First-principles data

compound & symmetry & functional & small-sphere absorption in water over the 400–700 nm range [μm²/μm³] & small-sphere absorption in water over the 700–1350 nm range [μm²/μm³] \\
\hline
MnMoWTa & F$\bar{4}$3m, cubic & r2SCAN & 8.0 & 2.0 \\
GaBa$_2$AsP & Pmmn, orthorhombic & r²SCAN+rVV10 & 14 & 8.3 \\
La4Ag3In & R-3m & r2SCAN & 23 & 6.7 \\
Ca3Ag2In & P4/mmm & r2SCAN & 36 & 5.4 \\